BaCo2Ga5 (Immm) by r2SCAN meta-GGA => C44 32.9 GPa, C55 30.6 GPa, C66 61.2 GPa
low clinoenstatite MgSiO3 by GW (G₀W₀@r2SCAN) => theoretical direct band gap 8.43 eV, quasiparticle residue at the top of the valence band 0.81, quasiparticle weight at the conduction band minimum 0.87 [measured: MgSiO3 (enstatite, Pbca): band gap 8.8 eV (300 K, normal-incidence specular reflectance)]
2H-MoS2 (P63/mmc) by r2SCAN+rVV10 => highest phonon frequency ω_max 475 cm^-1, first moment of the normalized phonon density of states 296 cm^-1, θD (from mean phonon frequency) 567 K, width of the largest phonon bandgap 44 cm^-1, E_ZPE 55.0 meV atom⁻¹, specific heat cv at 298 K 0.390 J g⁻¹ K⁻¹ [measured: Debye temperature 290 K (calorimetric, fit at T near theta/2)]
PtPdV6Si4 (Pm), under uniaxial strain of -3% in the [010] direction, other dimensions fixed by r2SCAN meta-GGA => ⟨dNN⟩ 2.450 Å, shortest Pd nearest-neighbour distance 2.483 Å, distance from Pd to its farthest first-shell neighbor 2.977 Å
FeNbO3F (P21/m) by r2SCAN+U => distance to the convex hull 26 meV atom⁻¹, density 4.78 g/cm³
SrUO2N (I4/mcm) by r2SCAN meta-GGA => largest sphere-integrated spin magnetic moment 0.94 μB, mean spin-splitting energy over the uppermost 1 eV of the occupied bands 0.001 eV, average spin splitting in the lowest 1 eV of unoccupied states 0.016 eV, energy by which the best altermagnetic configuration is favored over the best non-altermagnetic one 2.0 meV per magnetic atom
α-Bi2O3 (P21/c), (010)-oriented surface, outermost layer O, subsurface Bi, from the bulk band edges by r2SCAN meta-GGA => surface electron affinity (EA) 2.50 eV
Pd12AlSb3 (P4/mmm) by r2SCAN meta-GGA => Pd–Al nearest-neighbor distance 2.74 Å, smallest palladium–palladium separation d_min 2.74 Å, Pd–Sb nearest-neighbor distance 2.80 Å
AlMo(BO3)2 (R-3), temperature: 300 by Boltzmann equation in r2SCAN+U (remark: without scattering by spins) => average lattice thermal conductivity at 300 K (r2SCAN+U) 32.7 W/m-K, r2SCAN+U BTE phonon thermal conductivity κph in the direction of poorest heat conduction at 300 K 27.10 W/m-K, ratio of κph along the most conductive direction to that along the least conductive (300 K, Boltzmann equation, r²SCAN+U) 1.31
HfTaNiSi2 (C2/m) by r2SCAN meta-GGA => volume-normalized absorption cross section of a small nanosphere in water (400–700 nm) 12 μm²/μm³, volume-normalized absorption cross section of a small nanosphere in water (700–1350 nm) 4.7 μm²/μm³
SrPuCl6 (R-3) by r2SCAN+U => average net Bader charge per Sr atom 1.66 e, average net Bader charge per Pu atom 2.33 e, average net Bader charge per Cl atom -0.66 e
NaHf2RuO7 (Cmcm) by r2SCAN meta-GGA => average volume per atom 11.7 Å³ per atom
C12H16B2CaO6 (P-1) by r2SCAN+rVV10 => distance to the convex hull 151 meV atom⁻¹, energy of cohesion 5.07 eV atom⁻¹, density 1.58 g/cm³
Gd2Cr3O12 (Pba2) by HSE06 hybrid DFT => theoretical bandgap energy 3.55 eV
PdO2F2 (P-1), under 1 GPa by r2SCAN+D3(BJ) => average volume per atom 12.0 Å³ per atom
Au2Cu2O3 (I41/amd) by MACE-MPA-0 (machine-learned potential) (remark: without LO-TO splitting) => highest Γ-point phonon frequency 515 cm^-1
ZrNi2Ga on In2AsP(110) by r2SCAN meta-GGA => interfacial energy σ 0.16 J/m2
Nb2.5V2.5Se4 (I4/m), random substitutional alloy by r2SCAN meta-GGA => E_f -0.78 eV atom⁻¹
β-GaS (P63/mmc), Ga vacancy, in the growth that favours it most by r2SCAN+rVV10 with HSE06 band edges => formation energy at the VBM for charge state +1 3.50 eV, formation energy at the VBM for charge state -1 3.29 eV, formation energy at the VBM for charge state -2 5.56 eV, formation energy at the VBM for charge state -3 7.60 eV
In8NP7 (P-4m2) by HSE06 hybrid DFT => theoretical bandgap energy 0.71 eV
Ba3SrAsSe2I (Pm) by r2SCAN meta-GGA => mh* (harmonic average over directions) 0.528 m_0, maximum zone-centre phonon frequency ω_max of the modelled cell 149.9 cm^-1, mixing energy relative to Ba4AsSe2I and Sr4AsSe2I in the P2/m structure 11.29 meV atom⁻¹
Mg5S4Te (I-4m2), -1% biaxial strain in the (001) plane by r2SCAN meta-GGA => energy difference ΔE with respect to the unstrained lattice 0.745 meV atom⁻¹, avg. in-plane stress (+ = tension) -0.492 GPa
Zr6OS (R-3) by r2SCAN meta-GGA => 4d orbital population per Zr atom (occupied states) 3.0, occupied Zr 4d band center relative to the Fermi level -1.74 eV, 2p orbital population per O atom (occupied states) 4.8, occupied O 2p band center relative to the Fermi level -7.30 eV, 3p orbital population per S atom (occupied states) 4.3, occupied S 3p band center relative to the Fermi level -6.02 eV
rutile VO2, biaxially strained by -0.75% in the (110) plane by HSE06 hybrid DFT => largest single-site spin moment (m_max) 0.885 μB, energy difference ΔE with respect to the unstrained lattice 2.413 meV atom⁻¹, avg. in-plane stress (+ = tension) -5.381 GPa